First-principles data

Crystal, Symmetry, Method, Result
trigonal Sc₂Se, "P3̄m1, trigonal", DFT-r2SCAN, energy above the convex hull 60 meV atom⁻¹; cohesive energy (E_coh) 4.69 eV atom⁻¹; total DOS at the Fermi energy 0.74 per eV per atom; γ_band 5.22 mJ/(mol K²); crystallographic density D_x 4.12 g/cc
monoclinic Na₂GeS₃, "P2₁/c, monoclinic", DFT-r2SCAN, isochoric molar heat capacity at 50 K 43.2 J/(mol K); isochoric molar heat capacity at 100 K 87.6 J/(mol K); isochoric molar heat capacity at 200 K 124.2 J/(mol K); isochoric molar heat capacity at 298 K 136.8 J/(mol K); isochoric molar heat capacity at 600 K 146.4 J/(mol K); isochoric molar heat capacity at 1000 K 148.2 J/(mol K)
Ba2NiPtGe6, Amm2, PBEsol+DMFT, Sommerfeld constant 8.88 mJ/(mol K²)
orthorhombic Mn₆Ta₃Zr₂Hf, "Cmmm, orthorhombic", PBEsol+DMFT, Sommerfeld constant 34.92 mJ/(mol K²)